| formula | space group | theory | result |
|---|---|---|---|
| PtNi3SiGe3 | Pm | PET-OMat-S (machine-learned potential) | unit cell volume (8 atoms) 113.0 Å³ |
| Fr4HfS4 | I-42m | r2SCAN+rVV10 | volume of the conventional unit cell (18 atoms) 714.8 Å³; volume per atom 39.71 Å³ |